Simulation summary

1. aluminum-nitrogen glass (50 at.% Al and 50 at.% N), Mo(Al) defect: HSE (remark: this method missed its lab check in oxides; a learned potential made the glass) spread (1σ) across sites of the vertical defect level above E_v for charge +3 to +2 0.23 eV, spread (1σ) across sites of the vertical defect level above E_v for charge +2 to +1 0.17 eV, spread (1σ) across sites of the vertical defect level above E_v for charge +1 to +2 0.29 eV, spread (1σ) across sites of the vertical defect level above E_v for charge +1 to 0 0.56 eV, spread (1σ) across sites of the vertical defect level above E_v for charge 0 to +1 0.34 eV, spread (1σ) across sites of the vertical defect level above E_v for charge -1 to 0 0.24 eV
2. Se₀.₅₁Ge₀.₃₄As₀.₁₅ glass: r²SCAN+rVV10 (remark: a learned potential made the glass) density ρ 4.54 g/cm³
3. CaLu₂O₄ (Cmcm): r²SCAN magnetic moment 0.00 μB per atom
4. BaGdAgSeS₂ (Cmcm): r²SCAN+rVV10 V_zz at the S nucleus 5.27 ×10²¹ V/m², S-site field-gradient asymmetry parameter 0.22, magnitude of the S quadrupole coupling constant 8.85 MHz, highest zero-field quadrupole resonance frequency of the S nuclei 4.46 MHz